According to DFT (r2SCAN), La3Cu3Zn (Cmcm) has a Re(ε) at 633 nm of -12 and an ε″(633 nm) of 18.

According to DFT (r2SCAN), V3Mn3Si2 (R32) has a Re(ε) at 633 nm of 7.1 and an ε″(633 nm) of 32.

According to DFT (r2SCAN), YMgNi2In4 (Amm2) has a Re(ε) at 633 nm of 1.3 and an ε″(633 nm) of 21.

At the DFT (r2SCAN) level, La2Pt8Ge (Amm2) shows a Re(ε) at 633 nm of -6.2 and an ε″(633 nm) of 24.

According to r2SCAN+U, Cr2ZrSbO8 (Cmmm) has a Re(ε) at 633 nm of 4.0 and an ε″(633 nm) of 0.41.

According to DFT (r2SCAN), ordered NiSe0.5S0.5 (Cmm2) has a Re(ε) at 633 nm of -4.6 and an ε″(633 nm) of 6.7.

At the DFT (r2SCAN) level, V5W4Pd (P4/mmm) shows a Re(ε) at 633 nm of -7.1 and an ε″(633 nm) of 24.

At the DFT (r2SCAN) level, Cs2RbAg2F7 (I4/mmm) shows a Re(ε) at 633 nm of -0.38 and an ε″(633 nm) of 0.46.

At the DFT (r2SCAN) level, Sr3Pd4Sn4 (Immm) shows a Re(ε) at 633 nm of -6.2 and an ε″(633 nm) of 8.7.

At the DFT (r2SCAN) level, MoIr5 (Cmmm) shows a Re(ε) at 633 nm of -15 and an ε″(633 nm) of 46.

At the r2SCAN+U level, LuNi7O12 (Im-3) shows a Re(ε) at 633 nm of 1.5 and an ε″(633 nm) of 6.2.

According to DFT (r2SCAN), Pt2InBi2 (P2_1/m) has a Re(ε) at 633 nm of -6.1 and an ε″(633 nm) of 21.

According to DFT (r2SCAN), ZrVMo (Imma) has a Re(ε) at 633 nm of -1.7 and an ε″(633 nm) of 39.

According to DFT (r2SCAN), Y2Pd3AuAl4 (P-4m2) has a Re(ε) at 633 nm of -11 and an ε″(633 nm) of 8.9.

According to DFT (r2SCAN), Y2Ir3PdGe4 (P-4m2) has a Re(ε) at 633 nm of -5.4 and an ε″(633 nm) of 13.

According to r2SCAN+rVV10, Y5Ru2Te2 (Cmce) has a Re(ε) at 633 nm of 8.0 and an ε″(633 nm) of 15.

According to DFT (r2SCAN), Y6P2SeS3 (C2/m) has a Re(ε) at 633 nm of -2.1 and an ε″(633 nm) of 1.4.

At the DFT (r2SCAN) level, NbPd5Zn (P4/mmm) shows a Re(ε) at 633 nm of 15 and an ε″(633 nm) of 48.

According to DFT (r2SCAN), MgIrCuSn (F-43m) has a Re(ε) at 633 nm of 0.61 and an ε″(633 nm) of 7.3.

According to DFT (r2SCAN), CaY2Ge2 (P4/mbm) has a Re(ε) at 633 nm of 8.2 and an ε″(633 nm) of 18.

According to DFT (r2SCAN), MgCu5Ga7 (Imm2) has a Re(ε) at 633 nm of -25 and an ε″(633 nm) of 32.

At the DFT (r2SCAN) level, MoMn2PtN (P4/mmm) shows a Re(ε) at 633 nm of -2.5 and an ε″(633 nm) of 16.

According to DFT (r2SCAN), Hf3PdAl3 (Cmcm) has a Re(ε) at 633 nm of -0.79 and an ε″(633 nm) of 16.

According to DFT (r2SCAN), ScSe (P6_3/mmc) has a Re(ε) at 633 nm of -6.5 and an ε″(633 nm) of 6.0.

At the DFT (r2SCAN) level, Sc3Pt2Si4 (C2/m) shows a Re(ε) at 633 nm of 1.3 and an ε″(633 nm) of 22.

At the DFT (r2SCAN) level, Ti6NiTe2 (P-62m) shows a Re(ε) at 633 nm of -1.0 and an ε″(633 nm) of 21.

At the DFT (r2SCAN) level, YRh4B4 (P4_2/nmc) shows an ε″(633 nm) of 19.

According to DFT (r2SCAN), TiMoB (Cmcm) has a Re(ε) at 633 nm of 2.3 and an ε″(633 nm) of 28.

According to DFT (r2SCAN), Ho5NiPb3 (P6_3/mcm) has a Re(ε) at 633 nm of 2.4 and an ε″(633 nm) of 17.

At the DFT (r2SCAN) level, Sr2Ni5Ge4 (Fmmm) shows a Re(ε) at 633 nm of -0.12 and an ε″(633 nm) of 13.

According to DFT (r2SCAN), Mg2Hf4Zr (Cmmm) has a Re(ε) at 633 nm of -8.4 and an ε″(633 nm) of 19.

At the DFT (r2SCAN) level, ordered IrGa0.5Al0.5 (P4/mmm) shows a Re(ε) at 633 nm of 2.9 and an ε″(633 nm) of 16.